Computed values

According to GGA-PBE, NbFeCo2 in P4/mmm has a unit cell volume of 48.88 Å³, a number of formula units Z of 1 and a volume per atom of 12.22 Å³.
At the PBEsol+D3(BJ) level, BaSrSn2Se6 in Amm2 shows a unit-cell volume (20 atoms) of 500.6 Å³.
According to SG4, rhombohedral TiZrC in No. 166 has a volume of the conventional unit cell (hexagonal axes, Z = 6) of 266.1 Å³.
According to r²SCAN, Tb3Si2S8I in C2/c has a volume of the conventional unit cell of 1267 Å³ and a number of atoms in the cell of 56.